Computed values

According to HSE06, Rh2PtCu3 [Amm2, no. 38] has a lowest q = 0 optical phonon frequency ν_opt (minus sign if imaginary) of 89.62 1/cm. At the r2SCAN+rVV10 level, BiMnSn2Te5 [P21, no. 4] shows a heat of formation of -0.2 eV/atom. According to r²SCAN, LaAg5Se4 [Immm] has a DOS-weighted average of E − E_F over occupied Se 4p states of -3.13 eV. According to r²SCAN, the (100) surface of orthorhombic silver indium sulfide (AgInS2 termination above AgInS2 and AgInS2) has a perpendicular relaxation of the outermost indium atoms away from the slab's central plane of -0.80 Å and a perpendicular relaxation of the outermost silver atoms away from the slab's central plane of -0.57 Å. At the r²SCAN level, Th2Fe17 [R-3m, no. 166] shows a site-projected magnetic moment of Th of -0.46 μ_B. According to r²SCAN, TiCuGe [Pnma] has a ħω_p,a of 3.0 eV, a plasma frequency along the b axis of 2.1 eV and a plasma frequency ω_p along c of 2.3 eV. At the r²SCAN level, TiIr on top of diamond(111) shows an interfacial energy per unit area (γ_int) of 2.44 J/m². At the r2SCAN+U+rVV10 level, TlAuVCl6 [P1, no. 1] shows a Tl 6s PDOS per atom integrated over occupied states of 1.9, an occupied Tl 6s band center relative to the valence band maximum of -3.45 eV, a Tl 6p PDOS per atom integrated over occupied states of 0.8, an Au 5d PDOS per atom integrated over occupied states of 9.6, an occupied Au 5d band center relative to the valence band maximum of -2.13 eV and a V 3d PDOS per atom integrated over occupied states of 3.4.